Simulation summary

La3Ag3Ga (No. 12) | DFT (r2SCAN) | resistivity times mean free path along worst axis 38.4 ×10⁻¹⁶ Ω m² | spin polarisation of current -3 %
ordered Cd0.2Zn0.8Te (No. 156), mobile electrons | r2SCAN + SOC | highest power factor over relaxation time (600 K) 12 ×10¹⁰ W/(m K² s) | highest power factor over relaxation time (900 K) 36 ×10¹⁰ W/(m K² s)
YPt2O4 (I41/a) | DFT (r2SCAN) | mean Bader basin volume (Y) 11.9 Å³ | mean Bader basin volume (Pt) 14.9 Å³ | mean Bader basin volume (O) 10.6 Å³
Nb3Al2C (P4132) | DFT (r2SCAN) | field gradient Vzz (Nb) -15.2 ×10²¹ V/m² | field gradient's asymmetry (Nb) 0.92 | quadrupole coupling size (Nb) 118 MHz | highest NQR line (Nb) 18.2 MHz | field gradient Vzz (Al) -1.24 ×10²¹ V/m² | field gradient's asymmetry (Al) 0.00